| Compound | Space group | Functional | Result |
|---|---|---|---|
| orthorhombic AlCuAgPt | Pmmm | PBE | conventional cell volume 59.36 Å³; number of formula units Z 1 |
| tetragonal Ni2Zr2Sc | P4/mbm | PBEsol | volume of the unit cell 171.8 Å³; number of atoms in the cell 10 |
| LaMg6Zn6 | Immm | r2SCAN | volume of the conventional unit cell (26 atoms) 489.1 Å³ |
| tetragonal NiSrGe | P4/nmm | r2SCAN | volume of the unit cell (Z = 2) 131.4 Å³; volume per atom 21.90 Å³ |
| tetragonal Ga4P3Sb | I-42m | PBEsol | unit-cell volume (16 atoms) 351.2 Å³ |
| trigonal ZnPbSSe | P3m1 | PET-OMat-S (machine-learned potential) | volume of the unit cell 228.5 Å³; number of formula units Z 2 |
| cubic TiHf3C4 | Pm-3m | PBEsol | unit cell volume (8 atoms) 93.66 Å³ |
| Cd5SSe2Te2 | R3m | PET-MAD-S 1.6 (machine-learned potential) | volume of the conventional unit cell (hexagonal axes) 915.5 Å³; number of formula units Z 3 |